Simulation summary

indium gallium aluminum arsenide In3GaAlAs5 (Cm, no. 8) by SevenNet-l3i5 (machine-learned potential) -> unit-cell volume 543.9 Å³, number of atoms in the cell 20, volume per atom 27.19 Å³
TlAuSe (Cmcm) by PET-MAD-S 1.6 (machine-learned potential) -> unit-cell volume 352.7 Å³, number of formula units Z 4, volume per atom 29.39 Å³